BaSiAs<sub>2</sub> [C2/c] by r2SCAN+rVV10 -> average net Bader charge per Ba atom 1.37 e, average net Bader charge per Si atom 1.29 e, average net Bader charge per As atom -1.33 e
BiBrCl4 [C2/c] by r2SCAN+rVV10 -> average Bader volume of Bi 20.1 Å^3, average Bader volume of Br 32.7 Å^3, average Bader volume of Cl 30.4 Å^3